According to RPA@r2SCAN, Ti$_{2}$TaVN$_{2}$ (P4mm) (remark: doubtful: the cell and its end members may not have kept one structure) has an energy relative to the composition-weighted average of TiVN and TiTaN in their P4/nmm forms of 29.43 meV per atom.